DFT results

orthorhombic Cu₂Ni(CN)₃ (Cmc2₁), compare: elements; DFT-LDA; DFT-LDA atomic volume: 10.50 A^3/atom; LDA formation energy: 0.431 eV/atom; maximum atomic moment m_max within the LDA: 0.64 Bohr magnetons
tetragonal Hf₂Si (I4/mcm), compare: elements; DFT-LDA; DFT-LDA atomic volume: 17.68 A^3/atom; LDA formation energy: -0.791 eV/atom; vs experiment: formation enthalpy -190 kJ/mol, or -0.65 eV/atom (298 K)
cubic PdP₃ (Im3̄), compare: mixture; DFT-LDA; DFT-LDA atomic volume: 16.36 A^3/atom; LDA formation energy: -0.370 eV/atom